Calculated properties

GaMo (space group I41/amd, #141) was studied in PBEsol+DMFT, where its Sommerfeld coefficient γ equals 3.034 mJ/(mol K²).